First-principles data

r²SCAN run on NbCuAg (space group Cmme) finished: magnetic moment per formula unit = 0.00 μB
r2SCAN+rVV10 run on La₄RuAg (space group F4̄3m) finished: net magnetic moment = 0.00 μB per formula unit
r²SCAN run on EuRhIr (space group Imma) finished: total magnetic moment per formula unit = 6.2 μB
r²SCAN run on Ag₂Ge₂O₇ (space group C2/c) finished: magnetic moment per formula unit = 0.00 μB
optPBE-vdW run on W8Co (space group I4/mmm) (remark: another spin order may be lower) finished: total spin moment per formula unit = 2.02 μB
r²SCAN run on eta-Nb₃Cr₃C finished: total spin moment = 0.00 μB/formula unit
r²SCAN run on MnCr₂O₄ (space group I4₁/amd) finished: net moment = 0.00 μB/formula unit
GGA-PBEsol run on L12 Fe₃Ge finished: net magnetic moment = 6.36 μB/formula unit